DFT results

* K2IF (P4/nmm): r2SCAN+rVV10 electric field gradient (EFG) V_zz at iodine nuclei -1.47 ×10²¹ V/m², (V_xx − V_yy)/V_zz at the I site 0.00, I quadrupolar coupling constant C_Q (absolute value) 24.5 MHz, highest-frequency I NQR line 7.35 MHz, electric field gradient (EFG) V_zz at fluorine nuclei -0.52 ×10²¹ V/m², (V_xx − V_yy)/V_zz at the F site 0.00
* MgNi2P2 (I4/mmm): r²SCAN electric field gradient (EFG) V_zz at magnesium nuclei -0.39 ×10²¹ V/m², (V_xx − V_yy)/V_zz at the Mg site 0.00, Mg quadrupolar coupling constant C_Q (absolute value) 1.86 MHz, highest-frequency Mg NQR line 0.557 MHz, electric field gradient (EFG) V_zz at nickel nuclei 0.76 ×10²¹ V/m², (V_xx − V_yy)/V_zz at the Ni site 0.00
* Cs2Ca2US6 (C2/m): r2SCAN+rVV10 electric field gradient (EFG) V_zz at cesium nuclei -12.9 ×10²¹ V/m², (V_xx − V_yy)/V_zz at the Cs site 0.22, Cs quadrupolar coupling constant C_Q (absolute value) 1.07 MHz, highest-frequency Cs NQR line 0.228 MHz, electric field gradient (EFG) V_zz at calcium nuclei 1.06 ×10²¹ V/m², (V_xx − V_yy)/V_zz at the Ca site 0.11
* SrBeTh2N4 (Cmcm): r²SCAN electric field gradient (EFG) V_zz at strontium nuclei -3.05 ×10²¹ V/m², (V_xx − V_yy)/V_zz at the Sr site 0.37, Sr quadrupolar coupling constant C_Q (absolute value) 22.5 MHz, highest-frequency Sr NQR line 3.71 MHz, electric field gradient (EFG) V_zz at beryllium nuclei -1.11 ×10²¹ V/m², (V_xx − V_yy)/V_zz at the Be site 0.23
* NiFeSe4 (C2/m): r2SCAN+rVV10 electric field gradient (EFG) V_zz at nickel nuclei 1.77 ×10²¹ V/m², (V_xx − V_yy)/V_zz at the Ni site 0.71, Ni quadrupolar coupling constant C_Q (absolute value) 6.94 MHz, highest-frequency Ni NQR line 3.75 MHz, electric field gradient (EFG) V_zz at iron nuclei -8.23 ×10²¹ V/m², (V_xx − V_yy)/V_zz at the Fe site 0.23
* ordered Mg0.5Cd0.5Te (Pmn21): r2SCAN+rVV10 electric field gradient (EFG) V_zz at magnesium nuclei 0.063 ×10²¹ V/m², (V_xx − V_yy)/V_zz at the Mg site 0.31, Mg quadrupolar coupling constant C_Q (absolute value) 0.301 MHz, highest-frequency Mg NQR line 0.089 MHz, electric field gradient (EFG) V_zz at cadmium nuclei 0.158 ×10²¹ V/m², (V_xx − V_yy)/V_zz at the Cd site 0.40
* U2NpZrN4 (P2/m): r²SCAN electric field gradient (EFG) V_zz at zirconium nuclei -2.87 ×10²¹ V/m², (V_xx − V_yy)/V_zz at the Zr site 0.20, Zr quadrupolar coupling constant C_Q (absolute value) 12.2 MHz, highest-frequency Zr NQR line 3.64 MHz
* Sc4AuC2As (P-6m2): r²SCAN electric field gradient (EFG) V_zz at carbon nuclei 0.48 ×10²¹ V/m², (V_xx − V_yy)/V_zz at the C site 0.00, electric field gradient (EFG) V_zz at arsenic nuclei -13.3 ×10²¹ V/m², (V_xx − V_yy)/V_zz at the As site 0.00, As quadrupolar coupling constant C_Q (absolute value) 100 MHz, highest-frequency As NQR line 50.1 MHz
* La2Ni16Cu (R3m): r²SCAN electric field gradient (EFG) V_zz at copper nuclei 2.27 ×10²¹ V/m², (V_xx − V_yy)/V_zz at the Cu site 0.00, Cu quadrupolar coupling constant C_Q (absolute value) 12.1 MHz, highest-frequency Cu NQR line 6.04 MHz
* RbCrUO6(NO3) (P21/c): r²SCAN electric field gradient (EFG) V_zz at rubidium nuclei 3.14 ×10²¹ V/m², (V_xx − V_yy)/V_zz at the Rb site 0.63, Rb quadrupolar coupling constant C_Q (absolute value) 10.1 MHz, highest-frequency Rb NQR line 5.39 MHz, electric field gradient (EFG) V_zz at chromium nuclei -1.11 ×10²¹ V/m², (V_xx − V_yy)/V_zz at the Cr site 0.88
* CaEuNCl (R3m): r²SCAN electric field gradient (EFG) V_zz at chlorine nuclei 2.46 ×10²¹ V/m², (V_xx − V_yy)/V_zz at the Cl site 0.00, Cl quadrupolar coupling constant C_Q (absolute value) 4.85 MHz, highest-frequency Cl NQR line 2.43 MHz
* Cs2AgAl3F12 (R-3m): r²SCAN electric field gradient (EFG) V_zz at cesium nuclei -3.29 ×10²¹ V/m², (V_xx − V_yy)/V_zz at the Cs site 0.00, Cs quadrupolar coupling constant C_Q (absolute value) 0.273 MHz, highest-frequency Cs NQR line 0.059 MHz, electric field gradient (EFG) V_zz at silver nuclei 1.75 ×10²¹ V/m², (V_xx − V_yy)/V_zz at the Ag site 0.00
* AgBiMoO5 (C2/c): r²SCAN electric field gradient (EFG) V_zz at molybdenum nuclei -0.73 ×10²¹ V/m², (V_xx − V_yy)/V_zz at the Mo site 0.63, Mo quadrupolar coupling constant C_Q (absolute value) 0.391 MHz, highest-frequency Mo NQR line 0.110 MHz
* CsLuMgSe3 (Cmcm): r2SCAN+rVV10 electric field gradient (EFG) V_zz at cesium nuclei 6.32 ×10²¹ V/m², (V_xx − V_yy)/V_zz at the Cs site 0.01, Cs quadrupolar coupling constant C_Q (absolute value) 0.525 MHz, highest-frequency Cs NQR line 0.112 MHz, electric field gradient (EFG) V_zz at lutetium nuclei 9.68 ×10²¹ V/m², (V_xx − V_yy)/V_zz at the Lu site 0.41
* Ni4RhPt5 (P4/mmm): r²SCAN electric field gradient (EFG) V_zz at rhodium nuclei -2.00 ×10²¹ V/m², (V_xx − V_yy)/V_zz at the Rh site 0.00
* YTe2S (Cmcm): r2SCAN+rVV10 electric field gradient (EFG) V_zz at yttrium nuclei -5.59 ×10²¹ V/m², (V_xx − V_yy)/V_zz at the Y site 0.00, electric field gradient (EFG) V_zz at sulfur nuclei -4.59 ×10²¹ V/m², (V_xx − V_yy)/V_zz at the S site 0.16, S quadrupolar coupling constant C_Q (absolute value) 7.70 MHz, highest-frequency S NQR line 3.87 MHz
* CsAuSe3 (C2/c): r2SCAN+rVV10 electric field gradient (EFG) V_zz at cesium nuclei 3.12 ×10²¹ V/m², (V_xx − V_yy)/V_zz at the Cs site 0.25, Cs quadrupolar coupling constant C_Q (absolute value) 0.259 MHz, highest-frequency Cs NQR line 0.055 MHz
* CsSb4Cl13 (I-4): r2SCAN+rVV10 electric field gradient (EFG) V_zz at cesium nuclei -6.21 ×10²¹ V/m², (V_xx − V_yy)/V_zz at the Cs site 0.00, Cs quadrupolar coupling constant C_Q (absolute value) 0.515 MHz, highest-frequency Cs NQR line 0.110 MHz, electric field gradient (EFG) V_zz at antimony nuclei -24.4 ×10²¹ V/m², (V_xx − V_yy)/V_zz at the Sb site 0.21
* C38H30N2O2 (P-1): r2SCAN+rVV10 electric field gradient (EFG) V_zz at oxygen nuclei -17.3 ×10²¹ V/m², (V_xx − V_yy)/V_zz at the O site 0.90, O quadrupolar coupling constant C_Q (absolute value) 10.7 MHz, highest-frequency O NQR line 2.88 MHz, electric field gradient (EFG) V_zz at nitrogen nuclei -9.96 ×10²¹ V/m², (V_xx − V_yy)/V_zz at the N site 0.30
* CrOF (Cmcm): r2SCAN+U+rVV10 electric field gradient (EFG) V_zz at chromium nuclei 1.32 ×10²¹ V/m², (V_xx − V_yy)/V_zz at the Cr site 0.12, Cr quadrupolar coupling constant C_Q (absolute value) 4.79 MHz, highest-frequency Cr NQR line 2.40 MHz, electric field gradient (EFG) V_zz at oxygen nuclei 1.95 ×10²¹ V/m², (V_xx − V_yy)/V_zz at the O site 0.79
* Fr2GeSe4 (C2/m): r2SCAN+rVV10 electric field gradient (EFG) V_zz at germanium nuclei -8.42 ×10²¹ V/m², (V_xx − V_yy)/V_zz at the Ge site 0.31, Ge quadrupolar coupling constant C_Q (absolute value) 39.9 MHz, highest-frequency Ge NQR line 6.60 MHz
* EuNpP2 (R-3m): r²SCAN electric field gradient (EFG) V_zz at europium nuclei -2.10 ×10²¹ V/m², (V_xx − V_yy)/V_zz at the Eu site 0.00, Eu quadrupolar coupling constant C_Q (absolute value) 45.8 MHz, highest-frequency Eu NQR line 13.7 MHz, electric field gradient (EFG) V_zz at phosphorus nuclei -0.60 ×10²¹ V/m², (V_xx − V_yy)/V_zz at the P site 0.00
* AgAu6Sb (Fmmm): r²SCAN electric field gradient (EFG) V_zz at silver nuclei 2.68 ×10²¹ V/m², (V_xx − V_yy)/V_zz at the Ag site 0.79, electric field gradient (EFG) V_zz at antimony nuclei -8.42 ×10²¹ V/m², (V_xx − V_yy)/V_zz at the Sb site 0.39, Sb quadrupolar coupling constant C_Q (absolute value) 111 MHz, highest-frequency Sb NQR line 32.2 MHz
* LaPd3Ge2 (P63/mmc): r²SCAN electric field gradient (EFG) V_zz at lanthanum nuclei -3.29 ×10²¹ V/m², (V_xx − V_yy)/V_zz at the La site 0.00, La quadrupolar coupling constant C_Q (absolute value) 16.4 MHz, highest-frequency La NQR line 3.51 MHz, electric field gradient (EFG) V_zz at germanium nuclei 2.01 ×10²¹ V/m², (V_xx − V_yy)/V_zz at the Ge site 0.00